DFT results

LDA run on layered hexagonal MgMoN₂, Te_Mo center, substituted fraction x = 1/8 finished: energy of substitution = 8.11 eV
PET-OMat-S (machine-learned potential) run on F₆HgNaRb₂ (I4/m), Cs_Rb center, substituted fraction x = 1/6 finished: energy of substitution = -0.04 eV
HSE06+D3(BJ) run on 6R-Se₂Ta, P_Se center (site 1 of 4), substituted fraction x = 1/16 finished: energy of substitution = 0.92 eV
MS0 run on MgV2O4 (P3m1), Ti substituting for V (site 6 of 6), 1 in 12 finished: energy of substitution = -2.30 eV
r2SCAN+rVV10 run on F₃O₂Re (P2₁/c), Cl_O center (site 2 of 2), substituted fraction x = 1/16 finished: energy of substitution = 1.47 eV
vdW-DF3-opt2 run on Ca2Rh3Zn (R-3m), Ga substituting for Zn, 1 in 4 (remark: doubtful: it includes the strain energy of another functional's geometry) finished: energy of substitution = -0.71 eV
vdW-DF run on X1-Lu₂O₅Si, S_O center (site 2 of 5), substituted fraction x = 1/20 (remark: doubtful: it includes the strain energy of another functional's geometry) finished: energy of substitution = 3.48 eV
HSE06 run on HMnNiO₃ (Cmc2₁), Al_Mn center, substituted fraction x = 1/4 finished: energy of substitution = -2.75 eV